Calculated properties

[DFT (LDA)] Sr4ZnCdP2As2 [Pm] (remark: doubtful: it includes the strain energy of another functional's geometry): energy of mixing from Sr2ZnPAs and Sr2CdPAs in the P21/m structure = 21.81 meV/atom